{"formula": "SrAg2SnSi (strontium silver tin silicide)", "sg": "No. 107", "xc": "r2SCAN meta-GGA", "energy above hull [meV/atom]": 26, "cohesive energy [eV/atom]": 3.42, "states at Fermi level [per eV per atom]": 0.30, "unenhanced Sommerfeld coefficient [mJ/(mol K²)]": 3.50, "density [g/cm³]": 6.56, "formation energy with spin-orbit coupling [eV/atom]": -0.325}
{"formula": "Ca4PdPt2", "sg": "R-3m", "xc": "r2SCAN meta-GGA", "energy above hull [meV/atom]": 6, "cohesive energy [eV/atom]": 4.23, "states at Fermi level [per eV per atom]": 0.31, "unenhanced Sommerfeld coefficient [mJ/(mol K²)]": 5.18, "density [g/cm³]": 6.52, "formation energy with spin-orbit coupling [eV/atom]": -0.800}